{"formula": "lead(II) selenide", "sg": "P63mc", "xc": "r²SCAN+rVV10", "cell volume (8 atoms) [Å³]": 255.8, "volume per atom [Å³]": 31.98}
{"formula": "In-Co-Au-Sn compound In2CoAu3Sn3", "sg": "P3m1", "xc": "r2SCAN meta-GGA", "remark": "not the ground state", "cell volume (Z = 1) [Å³]": 206.6}
{"formula": "scandium aluminum nitride Sc7AlN8", "sg": "R-3m", "xc": "DFT (PBE)", "cell volume (hexagonal axes) [Å³]": 535.2, "number of formula units Z": 3}
{"formula": "Ba2Cr2LiMg4O24P4Tl", "sg": "R3", "xc": "r2SCAN meta-GGA", "cell volume (hexagonal axes, Z = 3) [Å³]": 1430}
{"formula": "V-Rh compound VRh", "sg": "P2/m", "xc": "HSE06 hybrid DFT", "cell volume (6 atoms) [Å³]": 79.20}
{"formula": "potassium metaarsenate", "sg": "Immm", "xc": "r2SCAN meta-GGA", "cell volume (Z = 4) [Å³]": 360.9}
{"formula": "magnesium zinc sulfide Mg3ZnS4", "sg": "P-43m", "xc": "PET-OMat-S+D3(BJ) (machine-learned potential)", "cell volume (8 atoms) [Å³]": 172.3}
{"formula": "Mg-La-Y-Al compound MgLaYAl", "sg": "F-43m", "xc": "vdW-DF2", "cell volume (Z = 4) [Å³]": 450.6}
{"formula": "Al6As5Sb", "sg": "P3m1", "xc": "r2SCAN meta-GGA", "cell volume (Z = 1) [Å³]": 287.5}
{"formula": "magnesium zinc oxide MgZn2O3", "sg": "P63mc", "xc": "DFT (PBEsol)", "cell volume [Å³]": 141.8, "number of atoms in the cell": 12}
{"formula": "molybdenum tantalum nitride MoTaN", "sg": "P4/nmm", "xc": "mBEEF", "cell volume [Å³]": 74.45, "number of formula units Z": 2}
{"formula": "aluminium nitride", "xc": "DFT-LDA", "cell volume [Å³]": 40.84, "number of formula units Z": 2, "volume per atom [Å³]": 10.21}
{"formula": "BiGeSbTe4", "sg": "R-3m", "xc": "rVV10", "cell volume (hexagonal axes, Z = 6) [Å³]": 1395}
{"formula": "α-magnesium dihydride", "sg": "P42/mnm", "xc": "r2SCAN meta-GGA", "cell volume (Z = 2) [Å³]": 60.30}
{"formula": "2H-tin(IV) sulfide", "xc": "MACE-MPA-0+D3(BJ) (machine-learned potential)", "cell volume (Z = 1) [Å³]": 66.60, "volume per atom [Å³]": 22.20}
{"formula": "Sn2Hg2SeTe3", "sg": "C2/m", "xc": "DFT (PBEsol)", "cell volume (16 atoms) [Å³]": 443.4, "volume per atom [Å³]": 27.71}
{"formula": "AsIn4P3", "sg": "Amm2", "xc": "GFN1-xTB (tight binding)", "cell volume (16 atoms) [Å³]": 430.6, "volume per atom [Å³]": 26.91}
{"formula": "strontium osmium oxide SrOs2O8", "sg": "C2/m", "xc": "r²SCAN+rVV10", "cell volume [Å³]": 352.9, "number of atoms in the cell": 22, "volume per atom [Å³]": 16.04}
{"formula": "NbO8Si2Zr", "sg": "I-4m2", "xc": "DFT (PBE)", "cell volume [Å³]": 264.6, "number of atoms in the cell": 24}
{"formula": "chalcopyrite cadmium tin diphosphide", "sg": "I-42d", "xc": "HSE06 hybrid DFT", "cell volume [Å³]": 407.7, "number of formula units Z": 4}
{"formula": "barium strontium manganese oxide BaSr2Mn2O8", "sg": "R3m", "xc": "PET-OMat-S (machine-learned potential)", "cell volume (hexagonal axes) [Å³]": 586.7, "number of atoms in the cell": 39}
{"formula": "sodium yttrium double molybdate", "sg": "P422", "xc": "r2SCAN meta-GGA", "cell volume [Å³]": 149.5, "number of formula units Z": 1, "volume per atom [Å³]": 12.46}
{"formula": "Ni5Co2Pt4", "sg": "Cm", "xc": "MACE-MPA-0 (machine-learned potential)", "cell volume [Å³]": 283.3, "number of atoms in the cell": 22}
{"formula": "sodium erbium scandium selenide Na3ErSc2Se6", "sg": "C2/m", "xc": "r2SCAN meta-GGA", "cell volume [Å³]": 567.8, "number of atoms in the cell": 24, "volume per atom [Å³]": 23.66}
{"formula": "strontium aluminum oxide Sr2Al2O5", "sg": "P-3m1", "xc": "r2SCAN meta-GGA", "cell volume [Å³]": 120.6, "number of atoms in the cell": 9, "volume per atom [Å³]": 13.40}
{"formula": "Ca4NiSe6", "sg": "R-3c", "xc": "r2SCAN meta-GGA", "cell volume (hexagonal axes, 66 atoms) [Å³]": 1603}
{"formula": "calcium cadmium antimonide CaCd2Sb2", "sg": "P-3m1", "xc": "DFT (PBEsol)", "cell volume [Å³]": 139.9, "number of formula units Z": 1, "volume per atom [Å³]": 27.98}
{"formula": "cesium promethium erbium telluride Cs3Pm2ErTe6", "sg": "C2/m", "xc": "r²SCAN+rVV10", "cell volume [Å³]": 953.8, "number of formula units Z": 2}
{"formula": "layered perovskite Sr2RuO4", "sg": "I4/mmm", "xc": "DFT (PBE)", "cell volume [Å³]": 194.1, "number of formula units Z": 2, "volume per atom [Å³]": 13.87}
{"formula": "Li2O", "sg": "Pn-3m", "xc": "r2SCAN meta-GGA", "cell volume [Å³]": 70.81, "number of atoms in the cell": 6}
{"formula": "cesium arsenide Cs3As11", "sg": "C2", "xc": "r²SCAN+rVV10", "cell volume (28 atoms) [Å³]": 1036}
{"formula": "V-Rh-Ga compound V6RhGa", "sg": "Pm-3", "xc": "HSE06 hybrid DFT", "cell volume [Å³]": 105.4, "number of atoms in the cell": 8}